Computed values

1. majindeite (Mg₂Mo₃O₈), antisite Mo on the Mg sublattice, site 2b at 1/3 2/3 0.39: r2SCAN with HSE06 band edges (remark: further charges may be stable) emission bandwidth at 300 K for electron capture by a center of charge +2 0.36 eV
2. MnS₂Se₂TiV (Cm, No. 8): r2SCAN meta-GGA EFG tensor eigenvalue V_zz for Mn -1.93 ×10²¹ V/m², EFG asymmetry (Mn) 0.13, abs(C_Q) for Mn 15.4 MHz, highest Mn NQR frequency 4.60 MHz, EFG tensor eigenvalue V_zz for Ti -2.58 ×10²¹ V/m², EFG asymmetry (Ti) 0.08
3. Hf₂MoN (Immm, No. 71): rVV10 (remark: doubtful: it includes the strain energy of another functional's geometry) E_f -0.63 eV/atom
4. AcAlO₅Sr₂ (I4/mcm, No. 140): r2SCAN meta-GGA energy above the convex hull 6 meV per atom, cohesive energy per atom 6.08 eV/atom, ρ 6.52 g/cm3, E_form (SOC) -3.312 eV/atom
5. AuPt₃Sn₄Sr₂ (P-4m2, No. 115): r2SCAN meta-GGA width of the photon-energy range with hyperbolic dispersion 0.00 eV, mean imaginary dielectric constant ε₂ due to interband transitions at wavelengths of 800 to 2500 nm 34
6. Co₃Ni (P2₁/m, No. 11): r2SCAN meta-GGA smallest cobalt–cobalt separation d_min 2.44 angstrom, smallest nickel–nickel separation d_min 2.44 angstrom
7. Ti₂AlC(0001)/SrAl₄O₇(100): r2SCAN+rVV10 with HSE06 band edges (remark: this method failed a lab check: a barrier's change between two metals on one substrate) electron injection barrier 0.44 eV, hole injection barrier 5.15 eV
8. GaY₅Zn₄ (P4/mmm, No. 123): r2SCAN meta-GGA elastic constant C11 104 GPa, elastic constant C12 45.8 GPa, elastic constant C13 49.2 GPa, elastic constant C33 104 GPa, elastic constant C44 53.3 GPa, elastic constant C66 51.2 GPa
9. AmScSb (P4/nmm): r2SCAN+rVV10 net spin moment 2.98 μB per atom
10. NiO₃Yb perovskite (P2₁/c, No. 14): r2SCAN+U shifted to the HSE06 gap computed absorption onset energy minus bandgap 0.22 eV, direct absorption onset at α = 10 μm⁻¹ 1.40 eV, α at 589 nm (direct transitions only) 54 per μm, ideal solar conversion efficiency of a 0.5 micron thick PV cell without phonon-assisted absorption 26.3 %
11. NSc₂Sn (R-3m, No. 166): r2SCAN meta-GGA ε″ (interband, 3 eV) 11, ε″ (interband, 5 eV) 7.4
12. Ca2MgTeO6 (C2/m): r2SCAN meta-GGA elastic constant C46 -1.1 GPa